Im-3m W(111) on Pnma SnS(100); r2SCAN+rVV10 with HSE06 band edges (remark: this method failed a lab check: a barrier's change between two metals on one substrate); hole barrier: 0.86 eV
largely disordered VZr/a-Al2O3 interface, with 2 O/nm² at the interface; r2SCAN with HSE06 band edges (remark: a learned potential made the glass; doubtful); hole barrier: 5.029 eV
Sb3Si/a-ZrO2 interface; r2SCAN with HSE06 band edges (remark: a learned potential made the glass; doubtful); hole barrier: 3.54 eV
TiZr/a-HfO2 interface; r2SCAN with HSE06 band edges (remark: a learned potential made the glass; doubtful); hole barrier: 4.30 eV
crystalline WAlN2 on amorphous ZrO2; r2SCAN with HSE06 band edges (remark: a learned potential made the glass; doubtful); hole barrier: 3.948 eV
Ga3Ni/a-HfSiO4 interface; r2SCAN with HSE06 band edges (remark: a learned potential made the glass; doubtful); hole barrier: 4.629 eV
largely disordered MoSr on amorphous ZrO2 with 2 O/nm² between them; r2SCAN with HSE06 band edges (remark: a learned potential made the glass; doubtful); hole barrier: 4.379 eV
a-Si0.8Be0.2O1.8/4H-SiC gate stack; r2SCAN with hybrid band edges (remark: a learned potential made the glass); hole barrier: 3.393 eV